Compound	Symmetry	Theory	States at the Fermi level [per eV per atom]
MnRhPtZn	F-43m	DFT-r2SCAN	0.37
intermetallic Ba2LaPd4Sn3	P-4m2, #115	DFT-r2SCAN	0.54
zirconium iridium arsenide Zr6IrAs2	P-62m, #189	DFT-r2SCAN	0.78
NdNi4Cd	F-43m	DFT-r2SCAN	0.46